When Li2CaNiF6 in R3 is calculated with r2SCAN+U shifted to the HSE06 gap, the refractive index at long wavelengths is 1.46, the electronic permittivity is 2.12, the refractive index at 589 nm is 1.47, the birefringence at long wavelengths is 0.006, the birefringence at 589 nm is 0.006 and the Abbe number is 90.